We ran spin-polarised G₀W₀@r²SCAN (with PBEsol+U's spin-orbit coupling added) on spinel ZnFe2O4 (Fd-3m) (start: r²SCAN) and found that its Eg (r²SCAN+G₀W₀+SOC) is 2.64 eV, its CBM spin splitting (G0W0+SOC, r²SCAN starting point) is 0.00 eV and its energy of the lowest unoccupied d level above the conduction band minimum (G0W0 on r2SCAN, with SOC) is 0.00 eV.
When szomolnokite (FeSO₄·H₂O) (C2/c, no. 15) (start: r²SCAN) is calculated with spin-polarised G₀W₀@r²SCAN (with r²SCAN+U's spin-orbit coupling added), the Eg (r²SCAN+G₀W₀+SOC) is 4.97 eV, the CBM spin splitting (G0W0+SOC, r²SCAN starting point) is 0.00 eV and the energy of the lowest unoccupied d level above the conduction band minimum (G0W0 on r2SCAN, with SOC) is 0.00 eV.
When MnGa2S4 (I-4) (start: r²SCAN) is calculated with spin-polarised G₀W₀@r²SCAN (with r²SCAN+U's spin-orbit coupling added), the Eg (r²SCAN+G₀W₀+SOC) is 3.98 eV, the CBM spin splitting (G0W0+SOC, r²SCAN starting point) is 0.00 eV and the energy of the lowest unoccupied d level above the conduction band minimum (G0W0 on r2SCAN, with SOC) is 0.14 eV.
When Ni3MnO6 (R3) (start: r²SCAN) is calculated with spin-polarised G₀W₀@r²SCAN (with PBEsol+U's spin-orbit coupling added), the Eg (r²SCAN+G₀W₀+SOC) is 1.53 eV, the CBM spin splitting (G0W0+SOC, r²SCAN starting point) is 0.16 eV and the energy of the lowest unoccupied d level above the conduction band minimum (G0W0 on r2SCAN, with SOC) is 0.00 eV.